Calculated properties

ferroelectric KH₂PO₄ | r²SCAN, static, by perturbation theory | static powder SHG coefficient: 0.34 pm/V | maximum static SHG coefficient for parallel polarizations: 0.56 pm/V